Computed values

| Crystal | Symmetry | Functional | Remark | Result |
|---|---|---|---|---|
| As2La3O4Rh2 | #139 | r²SCAN | - | net moment per formula unit 0.00 μB |
| Ca2CrO6Ta | #12 | OFR2 | other calculations of this phase find no net moment | magnetic moment 3.0 μB/formula unit |
| GaP2Te4Zr4 | #10 | r²SCAN | - | magnetic moment 0.00 μB/formula unit |
| Co4NbRu | #216 | PBEsol | - | total magnetic moment per formula unit 5.94 μB |
| F2NaNbO2 | #14 | r²SCAN | - | magnetic moment 0.00 μB per formula unit |
| CaGeMn2N4 | #152 | r²SCAN | - | net moment 0.00 μB per formula unit |
| RhCo4 | R-3m | PBE | another spin order may be lower | total magnetic moment 7.18 μB/formula unit |
| Au2Mn | #139 | HSE06 | - | magnetic moment 4.38 μB per formula unit |
| CrGaNiO4 | #91 | r²SCAN+U | - | total magnetic moment per formula unit 0.00 μB |
| FePtTiZn | #216 | r²SCAN | - | net magnetic moment 0.00 μB/formula unit |
| Cl6CuFeK2 | #4 | r²SCAN+rVV10 | the magnetic order is undecided | net magnetic moment per formula unit 5.0 μB |
| MgB | R-3m | r²SCAN | - | magnetic moment 0.00 μB/formula unit |
| MnN2Se2 | #164 | LAK | another spin order may be lower | net magnetic moment 3.0 μB per formula unit |
| BiNi2O10Sr5 | #139 | PBE+U | - | total spin moment 1.24 μB/formula unit |
| HfTaN3 | Pnma | r²SCANh | - | net magnetic moment per formula unit 0.00 μB |
| MnO8Sn2Ta | #71 | r²SCAN+rVV10 | another spin order may be lower | net magnetic moment 4.00 μB/formula unit |